Simulation summary

Q: What does r2SCAN+U give for orthorhombic Co$_7$O$_{12}$As$_2$ (No. 74)?
A: The highest phonon frequency is 831 cm-1, the highest longitudinal phonon frequency at gamma is 828 cm-1, the mean phonon frequency is 362 cm-1, the Debye temperature of the mean phonon frequency is 695 K, the widest phonon gap is 40 cm-1 and the zero point energy is 67.4 meV/atom.